Simulation summary

Task: estimate the r²SCAN result for TiPdP [P6̄2m, No. 189].
Answer: mean spins with what they induce (Ti) 0.62 μB

Task: estimate the r2SCAN+U result for VP₂O₇ [P2₁, No. 4].
Answer: mean spins with what they induce (V) 1 μB

Q: What does r2SCAN+U give for chromous orthosilicate [Fddd, No. 70]?
A: The mean spins with what they induce (Cr) is 4 μB.

Q: What does r²SCAN give for Rb3Cr(O2)4 [I-42m]?
A: The mean spins with what they induce (Cr) is 1 μB.

Task: estimate the r²SCAN result for Cs₂LiCrH₆ [P3̄m1, No. 164].
Answer: mean spins with what they induce (Cr) 3 μB

Task: estimate the r²SCAN result for V₃W₂Cr [Cmmm, No. 65].
Answer: mean spins with what they induce (Cr) 1.71 μB

Q: What does r2SCAN+U give for Sr₅Cr₃O₁₂Cl [P6₃, No. 173]?
A: The mean spins with what they induce (Cr) is 1 μB.

Q: What does r2SCAN+U give for EuCu₂Si₂ [I4/mmm, No. 139]?
A: The mean spins with what they induce (Eu) is 7.03 μB.

Task: estimate the r2SCAN+rVV10 result for C₉H₁₄GdN₃O₁₀ [P1̄, No. 2].
Answer: mean spins with what they induce (Gd) 7 μB

Q: What does r²SCAN give for V₅CrMn₄ [P4/mmm, No. 123]?
A: The mean spins with what they induce (Cr) is 1.89 μB.

Task: estimate the r²SCAN result for YMnW2O8 [P1].
Answer: mean spins with what they induce (Mn) 4.84 μB

Task: estimate the r2SCAN+U result for CaSc₂MoO₆ [P1, No. 1].
Answer: mean spins with what they induce (Mo) 2 μB

Q: What does r2SCAN+U give for CoFeSb₄O₁₂ [Cmmm, No. 65]?
A: The mean spins with what they induce (Co) is 3 μB and the mean spins with what they induce (Fe) is 4 μB.

Q: What does r2SCAN+U give for EuAg₄Sb₂ [R3̄m, No. 166]?
A: The mean spins with what they induce (Eu) is 7.04 μB.

Q: What does r²SCAN give for AgMnPaS₄ [Imma, No. 74]?
A: The mean spins with what they induce (Mn) is 5 μB.

Q: What does r2SCAN+U+rVV10 give for NaTl₂TiCl₆ [P1̄, No. 2]?
A: The mean spins with what they induce (Ti) is 1 μB.

Task: estimate the r2SCAN+U+rVV10 result for Cs2MnBr4 [Pnma].
Answer: mean spins with what they induce (Mn) 5 μB

Q: What does r2SCAN+U+rVV10 give for RbNaCuBr₄ [P1̄, No. 2]?
A: The mean spins with what they induce (Cu) is 1 μB.

Task: estimate the r²SCAN result for Ba₂TcF₈ [C2/m, No. 12].
Answer: mean spins with what they induce (Tc) 3 μB

Task: estimate the r²SCAN result for NiInIO6 [P42nm].
Answer: mean spins with what they induce (Ni) 2 μB

Q: What does r2SCAN+U+rVV10 give for Tl₃Mn₂Cl₇ [I4/mmm, No. 139]?
A: The mean spins with what they induce (Mn) is 5 μB.

Task: estimate the r2SCAN+U result for Ba₂CrHfO₆ [I4/mmm, No. 139].
Answer: mean spins with what they induce (Cr) 2 μB

Task: estimate the r²SCAN result for Fr₃PoF₈ [I4̄2m, No. 121].
Answer: mean spins with what they induce (Po) 0.34 μB

Task: estimate the r2SCAN+U result for FrCoVF6 [C2/m].
Answer: mean spins with what they induce (Co) 3 μB